ordered HgTeSe1.5S0.5 in Cm, no. 8, -0.75% (001) biaxial strain
functional: PBEsol+D3(BJ)
theoretical energy band gap: 0.29 eV

Sc3Te2Se2 in C2/m, no. 12
functional: r2SCAN
lattice constant a: 13.08 Å
lattice parameter b: 3.927 Å
lattice constant c: 7.020 Å
volumetric mass density: 5.109 g/cm³
⟨d_NN⟩: 2.785 Å
angle between the a and c axes of the conventional cell: 98.93 °

Ba2CuZnCr2F14 in C2/c
functional: r²SCAN+U
E above hull: 16 meV/atom
volumetric mass density: 4.95 g/cm³

K2MnVCl6 in P21/c, no. 14
functional: r²SCAN+U
width of the fully spin-polarized energy window below the VBM: 2.12 eV
opposite-spin conduction band edge above the CBM: 0.43 eV

TmCoSi2 in Cmcm, no. 63
functional: r2SCAN
v_F,rms: 0.58 ×10⁶ m/s
electron–phonon coupling-weighted log-average phonon energy ħω_log: 19 meV
Allen–Dynes root-mean-square phonon frequency ω_2: 26 meV
λ⟨ω²⟩: 300 meV²
phonon energy at 50% of the integrated e-ph coupling strength λ: 17 meV
phonon cutoff energy: 56 meV

SbTe in P-3m1, Co substituting for Sb (site 1 of 3), 1 in 18
functional: rev-vdW-DF2
remark: doubtful
total magnetic moment per cell: 0.223 μ_B
largest on-site spin moment: 0.156 μ_B

Rb4KPd3F12 in Im-3m, no. 229
functional: r2SCAN
Rb 4p PDOS per atom integrated over occupied states: 6.0
normalized first moment of the occupied Rb 4p projected density of states about E_F: -9.94 eV
K 3p PDOS per atom integrated over occupied states: 5.9
normalized first moment of the occupied K 3p projected density of states about E_F: -11.80 eV
Pd 4d PDOS per atom integrated over occupied states: 8.2
normalized first moment of the occupied Pd 4d projected density of states about E_F: -2.61 eV

rutile vanadium dioxide, under uniaxial strain of +1.5% in the [110] direction
functional: r2SCAN
DOS near E_F (about ±0.2 eV): 0.463 states/eV per atom
spin polarization near the Fermi level: 100 %
largest on-site spin moment: 1.146 μ_B
strain energy: 2.986 meV/atom
uniaxial tensile stress (negative in compression): 6.755 GPa

Cu5Au4Al in P-1, no. 2, (0 0 1) face
functional: r2SCAN
work function: 4.67 eV

SrZrNi2As2 in P-3m1, no. 164
functional: r²SCAN+rVV10
cell volume per atom: 18.3 Å³ per atom

Na2BaPbO4 in I-42m, no. 121
functional: r2SCAN
theoretical E_g^dir (with SOC): 2.11 eV

Y2Ni4In3 in Cmce, no. 64
functional: r2SCAN
bandwidth of hyperbolic dispersion: 0.00 eV
average imaginary part of the interband relative permittivity (800–2500 nm): 36